First-principles data

PBE0 gives ZnIn2GeN4 (No. 121) a cell volume per atom of 13.3 Å³/atom.
r²SCAN+rVV10 predicts that tetragonal Sn (100)/rhombohedral GeSb2Te4 (0001) has a shortest nearest-neighbor distance across the interface of 3.27 Å and an interface dipole potential step ΔV of -0.18 eV.
r²SCAN+rVV10 and r²SCAN gives Ba3In2P4 (No. 15) a Froehlich coupling parameter of the electron polaron of 1.23, a binding energy of the electron polaron of 34 meV, a polaronic electron mass of 0.76 mₑ, a Fröhlich α (holes) of 1.06, a binding energy E_pol of a hole polaron of 30 meV and a hole effective mass including the polaron correction of 0.60 mₑ.
r²SCAN gives La3AgAl3 (C2/m) an elastic modulus c11 of 93.1 GPa, an elastic modulus c12 of 30.3 GPa, an elastic modulus c13 of 34.3 GPa, an elastic modulus c22 of 87.5 GPa, an elastic modulus c23 of 26.7 GPa and an elastic modulus c33 of 70.5 GPa.
r²SCAN predicts that TlNdMo2O8 (No. 126) has a ΔE(VB1–VB2) of 0.00 eV.
HSE predicts that Sc6As2TeS3 (C2/m) has a calculated band gap E_g of 0.00 eV.
r²SCAN+rVV10 predicts that Fr5Sb2Br12 (No. 12) has a DOS(E_F) of 0.34 per eV per atom.
r²SCAN gives the (101) facet of ScRh2Ge (No. 139) (half a plane of Ge termination above Rh) a mean in-plane tensile surface stress of 0.9 N/m.
r²SCAN predicts that LaNiGe (P63/mmc) has an enthalpy of formation of -0.77 eV/atom.
PET-OMat-S (machine-learned potential) predicts that MgNbRh2 (Fm-3m) has an enthalpy of formation of -0.48 eV/atom.
r²SCAN predicts that ordered Mg0.5Zn0.5SiP2 (No. 82) (remark: signs depend on the cell's orientation) has an ionic Pockels tensor component r63^ion of 0.17 pm/V, an ionic Pockels tensor component r41^ion of 0.21 pm/V, an ionic Pockels tensor component r13^ion of -0.04 pm/V and an ionic Pockels tensor component r51^ion of 0.02 pm/V.
r²SCAN+U gives Ca3CoScO6 (No. 167) an rms thermal displacement of O atoms parallel to c at 298 K of 0.068 Å and an O RMS displacement ⊥ c at 298 K of 0.078 Å.
HSE gives a complex of a substitutional Sn impurity at the In site and a substitutional C impurity at the O site in bixbyite In2O3 (remark: C_O–Sn_In(+7) has rearranged away from the named sites; C_O–Sn_In(+7) may not be converged; shallow levels aren't counted) a highest stable charge state of 7 e.
r²SCAN+rVV10 gives La3CTe (No. 62) (remark: metallic, and in good metals electrons carry most of the heat) a K/G of 1.76, a longitudinal sound velocity of 3.76 km/s, a transverse speed of sound of 2.14 km/s, a v_m of 2.38 km/s, a Debye temperature of 234 K and a minimum lattice thermal conductivity κ_min of 0.49 W/(m·K).
r²SCAN predicts that YFeCo (No. 187) has an enthalpy of formation of 0.04 eV/atom.
r²SCAN predicts that KGa3 (No. 119) has a ΔE(VB1–VB2) of 0.30 eV.
r²SCAN gives Zr3Ni2Pd2Sb4 (No. 6) a number of electrons in occupied 5s states per Sb atom of 1.5, a mean energy of the filled antimony 5s states measured from the Fermi level of -10.35 eV, a number of electrons in occupied 5p states per Sb atom of 3.6 and a mean energy of the filled antimony 5p states measured from the Fermi level of -3.77 eV.
HSE gives C7H16AgN3O4 (No. 2) a calculated band gap E_g of 5.24 eV.
r²SCAN gives La3LuBeS7 (P63) (at 300 K) a κ_L,a of 1.5 W/(m·K), a κ_L,b of 1.5 W/(m·K) and a lattice thermal conductivity κ_l in the c direction of 2.6 W/(m·K).
r²SCAN gives TiNbFe2 (No. 123) a NN Ti–Fe separation of 2.62 Å and a NN Nb–Fe separation of 2.64 Å.
r²SCAN gives ordered ZnTe0.5S0.5 (No. 8) a number of electrons in occupied 3d states per Zn atom of 10, a Zn 3d-band center vs. VBM (occupied states) of -6.94 eV, a number of electrons in occupied 5s states per Te atom of 1.9, a Te 5s-band center vs. VBM (occupied states) of -11.15 eV, a number of electrons in occupied 5p states per Te atom of 5.1 and a Te 5p-band center vs. VBM (occupied states) of -2.37 eV.
r²SCAN predicts that the (110) facet of half-Heusler YPtSb has a surface energy of 1.24 J m-2.
r²SCAN gives EuScSi2O7 (No. 5) an effective DOS N_v (T = 300 K) of 3.1e+20 cm^-3, a separation of the two highest valence bands in the VBM spin channel of 0.06 eV and a magnitude of the VBM offset between spin channels of 0.40 eV.
r²SCAN predicts that LaRuZn4 (No. 65) has an abs. cross section per particle volume (small sphere in water, 400–700 nm) of 13 μm²/μm³ and an abs. cross section per particle volume (small sphere in water, 700–1350 nm) of 6.9 μm²/μm³.